{"formula": "Y6MnBi2", "sg": "P-62m, No. 189", "xc": "r2SCAN+rVV10", "remark": "metallic, and in good metals electrons carry most of the heat", "Pugh's ratio B/G": 1.58, "longitudinal speed of sound [km s⁻¹]": 4.02, "shear-wave speed cs [km s⁻¹]": 2.35, "average speed of sound [km s⁻¹]": 2.61, "Debye temperature θD [K]": 253, "minimum lattice thermal conductivity [W/(m·K)]": 0.52}
{"formula": "La2MnPt4Ga3", "sg": "P-4m2, No. 115", "xc": "r²SCAN", "average La Bader charge [e]": 1.65, "average Mn Bader charge [e]": 0.76, "average Pt Bader charge [e]": -1.29, "average Ga Bader charge [e]": 0.38}
{"formula": "Ca2Ni4SnSb3", "sg": "P-4m2, No. 115", "xc": "r²SCAN", "λ at the reflectance dip [nm]": 480, "minimum reflectance of the dip [%]": 32}
{"formula": "Pd5Sb2Se2", "sg": "C2/m", "xc": "r²SCAN", "calculated band-gap energy [eV]": 0.00}
{"formula": "SrCd2Ga2 (112) surface", "sg": "I4/mmm, No. 139", "xc": "r²SCAN", "surface energy σ [J m⁻²]": 0.82}
{"formula": "Mg2CuZn3", "sg": "R-3m, No. 166", "xc": "r²SCAN", "mean Mg Bader volume [Å^3]": 6.4, "mean Cu Bader volume [Å^3]": 19.7, "mean Zn Bader volume [Å^3]": 19.9}
{"formula": "Cs2KWF6", "sg": "Fm-3m", "xc": "PET-MAD-S 1.6 (machine-learned potential)", "min. optical phonon freq. at Γ (imag. as negative) [cm^-1]": -31.60}
{"formula": "PdCuSbO", "sg": "P4/nmm", "xc": "HSE06", "formation enthalpy [eV/atom]": -0.24}
{"formula": "LiAlPb2O6", "sg": "R3, No. 146", "xc": "MACE-MPA-0 (machine-learned potential)", "min. optical phonon freq. at Γ (imag. as negative) [cm^-1]": 105.5}
{"formula": "Cs2Pt(CO3)2", "sg": "C2/m, No. 12", "xc": "r²SCAN", "VB1–VB2 splitting [eV]": 0.50}
{"formula": "ZrNb2Rh5", "sg": "Pbam, No. 55", "xc": "r²SCAN", "Fermi-level density of states [per eV per atom]": 0.70}
{"formula": "ZnMn2O4", "sg": "Fddd", "experiment": "ZnMn2O4 (spinel, I41/amd): band gap = 1.7 eV (p-type)", "xc": "HSE06", "calculated lowest direct bandgap [eV]": 3.02}